Simulation summary

Ba2Y2Sc6In4O3 [I4/mmm] by r2SCAN → surface energy of the lowest termination of the easiest face 0.25 J/m², work function of the lowest termination of the easiest face 1.70 eV